With DFT (PBEsol), we obtain for AuCrTe4 (P2/m) a resistivity ρ at 300 K of 100 micro-ohm cm. Calculations on Pd8Ge2Si (C2/m) with r2SCAN meta-GGA yield a resistivity ρ at 300 K of 19 micro-ohm cm.